Simulation summary

Task: estimate the DFT-PBE result for Zr3Si3N8 (R3).
Answer: unit cell volume (hexagonal axes) 505.3 Å³ and number of atoms in the cell 42

Q: What does rMS-RPBEl give for HfSb2 (hafnium diantimonide) (P4/nmm)?
A: The unit cell volume is 143.4 Å³ and the number of atoms in the cell is 6.

Q: What does PET-OMat-S (machine-learned potential) give for CuTe5 (Cmmm)?
A: The unit cell volume (Z = 2) is 395.6 Å³ and the volume per atom is 32.97 Å³.

Task: estimate the DFT-r2SCAN result for V7Co6 (R-3m).
Answer: unit cell volume (hexagonal axes, 39 atoms) 457.5 Å³

Q: What does DFT-PBEsol give for LaSeO (Cmce)?
A: The cell volume V is 486.1 Å³ and the number of formula units Z is 8.

Task: estimate the DFT-HSE06 result for Cu2MnTiS4 (Fmm2).
Answer: unit cell volume 632.2 Å³ and number of formula units Z 4

Q: What does DFT-PBEsol give for Na4Cd4P2BiSb (Pm)?
A: The conventional cell volume is 296.5 Å³ and the number of atoms in the cell is 12.

Q: What does DFT-r2SCAN give for MgTlF3 (Pm-3m)?
A: The cell volume (5 atoms) is 67.93 Å³.

Task: estimate the DFT-r2SCAN result for NaLiTcO4 (Imma).
Answer: cell volume V 334.0 Å³ and number of atoms in the cell 28

Task: estimate the DFT-PBEsol result for ordered Sn0.1Si0.4Ge0.5 (R3m).
Answer: unit cell volume (hexagonal axes, 30 atoms) 677.0 Å³

Task: estimate the DFT-PBEsol result for Zr3CoNi2Zn3 (P-62m).
Answer: cell volume (9 atoms) 135.3 Å³ and volume per atom 15.03 Å³

Q: What does PET-OMAD-S (machine-learned potential) give for InAl5As3Sb3 (P3m1)?
A: The unit-cell volume (12 atoms) is 322.1 Å³.

Q: What does DFT-PBEsol give for Y2NiTe6 (Amm2)?
A: The unit cell volume is 477.4 Å³ and the number of formula units Z is 2.

Q: What does r²SCAN+rVV10 give for PbThF6 (P-62c)?
A: The unit cell volume is 253.1 Å³ and the number of atoms in the cell is 16.

Task: estimate the PW91 result for delta-TiCu (P4/mmm).
Answer: conventional cell volume 28.50 Å³, number of formula units Z 1 and volume per atom 14.25 Å³

Task: estimate the AM05 result for Ga3BN2P2 (P-4m2).
Answer: conventional cell volume (Z = 1) 106.6 Å³ and volume per atom 13.32 Å³

Task: estimate the DFT-r2SCAN result for SrCa2F6 (P-31m).
Answer: unit cell volume (Z = 1) 151.2 Å³

Q: What does vdW-DF-cx give for Pt4O4Se3S (P3m1)?
A: The conventional cell volume is 176.3 Å³ and the number of formula units Z is 1.

Q: What does MACE-MPA-0 (machine-learned potential) give for PbCd2STe2 (P3m1)?
A: The unit-cell volume is 221.2 Å³, the number of formula units Z is 1 and the volume per atom is 36.87 Å³.

Task: estimate the r²SCAN+rVV10 result for Li2BaPbS4 (I-42m).
Answer: unit cell volume 386.1 Å³ and number of formula units Z 2

Q: What does r²SCAN+rVV10 give for Zr4GeTe5 (C2/m)?
A: The volume of the unit cell (Z = 2) is 547.6 Å³.

Task: estimate the PET-MAD-S 1.6 (machine-learned potential) result for ordered Cd0.25Zn0.75Te (P3m1).
Answer: cell volume 240.8 Å³ and number of atoms in the cell 8

Q: What does DFT-PBEsol give for NbSi3C2Ge2 (Amm2)?
A: The conventional cell volume is 249.7 Å³ and the number of formula units Z is 2.

Q: What does DFT-PBE give for ordered In0.75Ga0.25N (Cm)?
A: The volume of the conventional unit cell (16 atoms) is 244.1 Å³ and the volume per atom is 15.25 Å³.

Task: estimate the PET-MAD-S 1.6+D3(BJ) (machine-learned potential) result for B1 potassium fluoride.
Answer: unit cell volume (Z = 4) 147.8 Å³

Task: estimate the DFT-r2SCAN result for PbSc2SnO6 (R3).
Answer: unit cell volume (hexagonal axes, Z = 3) 391.6 Å³

Q: What does OFR2 give for TaPd2Au (R-3m)?
A: The volume of the conventional unit cell (hexagonal axes) is 192.4 Å³, the number of atoms in the cell is 12 and the volume per atom is 16.03 Å³.

Task: estimate the MS1 result for Ca4Pt2Pd (R-3m).
Answer: cell volume V (hexagonal axes, 21 atoms) 515.2 Å³

Task: estimate the PBE0 result for ordered Ba0.5Ca0.5H2 (P21/m).
Answer: cell volume V (12 atoms) 181.4 Å³ and volume per atom 15.12 Å³

Task: estimate the DFT-r2SCAN result for La2ScAl3O9 (P-3m1).
Answer: unit cell volume 156.0 Å³ and number of atoms in the cell 15

Q: What does SevenNet-l3i5 (machine-learned potential) give for ordered In0.5Ga0.5Te (P4/mmm)?
A: The volume of the conventional unit cell is 116.3 Å³ and the number of atoms in the cell is 4.

Task: estimate the DFT-r2SCAN result for Zn2BiSb3 (P41).
Answer: cell volume V 771.8 Å³ and number of formula units Z 4